AgHg₆F₁₂ in R3̄
functional: DFT (r2SCAN)
unscreened plasma energy of free electrons: 2.40 eV
lowest plasmon: 1.41 eV
width of clear window above plasmon: 2.99 eV
sunlight absorbed by an opaque piece: 76 %
daylight through a 10 nm film: 96 %
width of hyperbolic range: 0.00 eV

YCuPO in P4/nmm
functional: DFT (r2SCAN)
unscreened plasma energy of free electrons: 3.61 eV
least unscreened plasma energy over polarisations: 0.91 eV
lowest plasmon: 1.67 eV
width of clear window above plasmon: 0.27 eV
sunlight absorbed by an opaque piece: 59 %
daylight through a 10 nm film: 62 %

MgRhB in P6₂22
functional: DFT (r2SCAN)
unscreened plasma energy of free electrons: 2.06 eV
least unscreened plasma energy over polarisations: 1.74 eV
lowest plasmon: 19.00 eV
sunlight absorbed by an opaque piece: 50 %
daylight through a 10 nm film: 23 %
width of hyperbolic range: 0.00 eV

Mg7Rh3 in C2/m
functional: DFT (r2SCAN)
unscreened plasma energy of free electrons: 4.63 eV
least unscreened plasma energy over polarisations: 3.65 eV
lowest plasmon: 13.13 eV
plasmonic quality −ε1/ε2 at 633 nm: 0.07
sunlight absorbed by an opaque piece: 39 %
daylight through a 10 nm film: 29 %

Cr₃GeN in P4̄2₁m
functional: DFT (r2SCAN)
unscreened plasma energy of free electrons: 2.04 eV
least unscreened plasma energy over polarisations: 1.45 eV
lowest plasmon: 16.41 eV
sunlight absorbed by an opaque piece: 48 %
daylight through a 10 nm film: 28 %
width of hyperbolic range: 0.00 eV

AcRh₂Al₅ in Immm
functional: DFT (r2SCAN)
unscreened plasma energy of free electrons: 4.81 eV
least unscreened plasma energy over polarisations: 3.58 eV
lowest plasmon: 14.52 eV
plasmonic quality −ε1/ε2 at 633 nm: 0.31
sunlight absorbed by an opaque piece: 39 %
daylight through a 10 nm film: 32 %

ScHf₂ZrAs₄ in P2/m
functional: DFT (r2SCAN)
unscreened plasma energy of free electrons: 5.12 eV
least unscreened plasma energy over polarisations: 4.89 eV
lowest plasmon: 18.90 eV
sunlight absorbed by an opaque piece: 48 %
daylight through a 10 nm film: 42 %
width of hyperbolic range: 0.00 eV

silver in Fm3̄m
functional: DFT (r2SCAN)
unscreened plasma energy of free electrons: 9.33 eV
lowest plasmon: 3.26 eV
interband onset: 3.30 eV
width of clear window above plasmon: 0.05 eV
plasmonic quality −ε1/ε2 at 633 nm: 15
sunlight absorbed by an opaque piece: 6 %
expt.: plasma energy 9.2 eV (Drude fit with constant interband permittivity)